Computed values

[r2SCAN+U] dimanganese silicate olivine: volume of the unit cell (28 atoms) = 325.6 Å³, volume per atom = 11.63 Å³
[r2SCAN+U] BaTi2O4 (P2/c): conventional cell volume = 205.0 Å³, number of atoms in the cell = 14
[MACE-MPA-0 (machine-learned potential)] Cs4Si2AsP3 (Cm, monoclinic): unit-cell volume = 672.0 Å³, number of formula units Z = 2, volume per atom = 33.60 Å³
[DFT (r2SCAN)] Sc5SiTe4 (I4/m): volume of the unit cell (Z = 2) = 493.4 Å³
[PET-MAD-S 1.6 (machine-learned potential)] ZnSnPAs (I2_12_12_1, orthorhombic): unit-cell volume = 383.1 Å³, number of formula units Z = 4, volume per atom = 23.95 Å³
[DFT-PBEsol] LiRhSe2 (R-3m, rhombohedral): unit cell volume (hexagonal axes) = 216.1 Å³, number of atoms in the cell = 12, volume per atom = 18.01 Å³
[DFT (r2SCAN)] Ag16Al15AsTe8Se24 (P1, triclinic): volume of the unit cell (64 atoms) = 1677 Å³
[r2SCAN+rVV10] BiV3O9 (C2/c, monoclinic): conventional cell volume (Z = 4) = 944.8 Å³
[PET-OMat-S (machine-learned potential)] Ca3PBi (P-6m2, hexagonal): unit cell volume (5 atoms) = 184.0 Å³
[MACE-MPA-0 (machine-learned potential)] TiGeSi (F222, orthorhombic): conventional cell volume = 361.3 Å³, number of formula units Z = 8
[HSE06+D3(BJ)] Hf2ZrTe3S2Se (Cm, monoclinic): volume of the unit cell = 463.4 Å³, number of formula units Z = 2
[DFT-PBEsol] In3Al2P2As3 (R3m): unit cell volume (hexagonal axes) = 745.6 Å³, number of formula units Z = 3, volume per atom = 24.85 Å³
[DFT (r2SCAN)] orthorhombic LaYO3 (Pnma): unit cell volume (Z = 4) = 305.6 Å³
[r2SCAN+D4] P4N3Cl11 (R3, rhombohedral): volume of the conventional unit cell (hexagonal axes, 54 atoms) = 1398 Å³
[PET-OMat-S (machine-learned potential)] Cs2Pt (P63/mmc): volume of the conventional unit cell = 244.2 Å³, number of atoms in the cell = 6
[SevenNet-0 (machine-learned potential)] RuCoAl2 (P4/mmm): unit cell volume (Z = 1) = 50.73 Å³, volume per atom = 12.68 Å³
[PET-OMAD-S (machine-learned potential)] Rh2CuGe (Fm-3m, cubic): volume of the unit cell = 205.8 Å³, number of atoms in the cell = 16
[SevenNet-0 (machine-learned potential)] NiCuAl2 (P4/mmm, tetragonal) (remark: doubtful: it relaxed to a cell whose proportions differ from the given one's by over 8%): volume of the conventional unit cell = 51.02 Å³, number of formula units Z = 1
[PBE0] dhcp lanthanum metal: unit cell volume (4 atoms) = 156.3 Å³, volume per atom = 39.07 Å³
[DFT-PBEsol] B2 ScPt: cell volume = 34.70 Å³, number of atoms in the cell = 2
[SG4] Sb2AlP2As (P-3m1, trigonal): cell volume = 120.6 Å³, number of formula units Z = 1
[r2SCAN+SOC] In2Al5P4As3 (R3m, rhombohedral): volume of the conventional unit cell (hexagonal axes) = 963.7 Å³, number of formula units Z = 3
[r2SCAN+rVV10] CrP (Pnma): volume of the unit cell (Z = 4) = 109.8 Å³
[r2SCAN+rVV10] BaY2Se3 (P-3m1, trigonal): unit cell volume (6 atoms) = 161.2 Å³